Calculated properties

Hf5Mn4Ga (space group #123); PBEsol+DMFT; electronic specific-heat coefficient γ 58.12 mJ/(mol K²)
CaFeCoP2 (space group I-4m2), on the lattice of BaFeCoP2; PBEsol+DMFT; electronic specific-heat coefficient γ 6.430 mJ/(mol K²)